Calculated properties

r2SCAN meta-GGA predicts that monoclinic SrGeAs2O8 [C2/m] has a unit cell volume (Z = 2) of 315.1 Å³.
DFT-LDA predicts that NiAsS [Pmn21] has a volume of the unit cell of 89.54 Å³ and a number of formula units Z of 2.
DFT (PBE) gives orthorhombic K2Ag2GeS4 [Fddd] a unit cell volume (72 atoms) of 1882 Å³.
r2SCAN meta-GGA predicts that tetragonal CaAgYZn [P4mm] has a conventional cell volume (4 atoms) of 95.83 Å³ and a volume per atom of 23.96 Å³.
r²SCAN+rVV10 predicts that orthorhombic Ag2SnTe3 [Imm2] has a unit cell volume of 395.0 Å³, a number of atoms in the cell of 12 and a volume per atom of 32.92 Å³.
r2SCAN meta-GGA gives triclinic Ti4O5N2 [P-1] a volume of the conventional unit cell of 231.2 Å³ and a number of formula units Z of 2.
DFT (PBE) predicts that rhombohedral Pb3SF4 [R-3m] has a unit-cell volume (hexagonal axes) of 488.9 Å³ and a number of atoms in the cell of 24.
DFT (PBEsol) gives BaPbHfZrO6 [Pmmm] a unit cell volume of 142.4 Å³, a number of formula units Z of 1 and a volume per atom of 14.24 Å³.
MACE-MPA-0 (machine-learned potential) predicts that rhombohedral Ga5AlP2As4 [R3] has a conventional cell volume (hexagonal axes) of 818.0 Å³ and a number of formula units Z of 3.
PET-OMat-S (machine-learned potential) gives hexagonal Mg4SeTe3 [P-6m2] a unit cell volume (8 atoms) of 202.3 Å³.
DFT (PBE) gives Au4CuIn2Sn [Pmm2] a conventional cell volume of 165.7 Å³ and a number of formula units Z of 1.
r²SCAN+rVV10 gives monoclinic NbO2Cl [P2_1/m] a volume of the conventional unit cell (Z = 2) of 145.8 Å³.
r²SCAN+rVV10 gives spinel Er2MgSe4 a volume of the conventional unit cell of 1516 Å³, a number of formula units Z of 8 and a volume per atom of 27.07 Å³.
MS0 predicts that rhombohedral Y2C [R-3m] has a unit-cell volume (hexagonal axes, Z = 3) of 208.8 Å³.
AM05 predicts that monoclinic In6Al2Sb5As3 [C2] has a unit cell volume (32 atoms) of 996.5 Å³.
PET-OMat-S (machine-learned potential) gives NaCa2AgBr6 [R3] a unit-cell volume (hexagonal axes, 30 atoms) of 941.3 Å³.